DFT results

NaAgSe in F-43m, No. 216
functional: HSE
volume of the unit cell: 278.8 Å³
number of atoms in the cell: 12

InGa2As3 in I-4m2, No. 119
functional: PBE+D3
volume of the unit cell (12 atoms): 302.5 Å³
volume per atom: 25.21 Å³

Mg5Ag3 in Cmmm, No. 65
functional: r²SCAN
cell volume V (Z = 2): 301.5 Å³

CrBAsO in Pmc21
functional: r²SCAN
unit cell volume (Z = 2): 96.40 Å³

Zn2As2O7 in C2/c
functional: r2SCAN+rVV10
volume of the conventional unit cell: 530.6 Å³
number of formula units Z: 4

HfSn3Se8 in P-3m1, No. 164
functional: CHGNet 0.3.0+D3(BJ) (machine-learned potential)
unit cell volume: 296.0 Å³
number of atoms in the cell: 12

Hg2Cd2Se2TeS in P1, No. 1
functional: HISS
volume of the conventional unit cell: 233.3 Å³
number of formula units Z: 1

BaCa2MgSi2O8 in P-3
functional: MACE-MPA-0 (machine-learned potential)
volume of the conventional unit cell (Z = 1): 179.9 Å³

SnGeSi2O8 in Immm
functional: PET-OMAD-S (machine-learned potential)
unit-cell volume: 223.1 Å³
number of atoms in the cell: 24
volume per atom: 9.294 Å³

PuGe3 in Pm-3m, No. 221
functional: GGA-PBEsol
remark: not the ground state
cell volume: 73.44 Å³
number of formula units Z: 1

K2Sb(CO3)(PO4) in P2_1/m, No. 11
functional: r²SCAN
cell volume V: 414.2 Å³
number of formula units Z: 2

PbSnS2 in R-3m, No. 166
functional: GGA-PBE
unit cell volume (hexagonal axes, Z = 3): 310.8 Å³

Sm3Mn2GeSi in Pbcm, No. 57
functional: GGA-PBE
unit cell volume: 601.2 Å³
number of atoms in the cell: 28

InAlO2 in P6_3/mmc, No. 194
functional: GGA-PBEsol
unit cell volume: 93.85 Å³
number of atoms in the cell: 8

MnNiF6 in R-3, No. 148
functional: GGA-PBEsol
volume of the conventional unit cell (hexagonal axes, 24 atoms): 276.8 Å³

BaMg3Ag2 in P6/mmm
functional: GGA-PBEsol
unit cell volume: 147.8 Å³
number of atoms in the cell: 6